First-principles data

Calculations on a neutral P_{Rh} center (14-fold site) in Sc2Rh5P2 [P4/mmm] (36-atom supercell, referenced to the pure elements) with DFT-PBEsol yield a defect formation energy of -0.47 eV.
With DFT-r2SCAN, we obtain for the (0001) face of Fe4Co3 [R-3m] (5.7 Å thick film) a mean NN distance of 2.367 Å, a vertical distance between the film's topmost and bottommost nuclei of 4.666 Å and a minimum interatomic distance of 2.333 Å.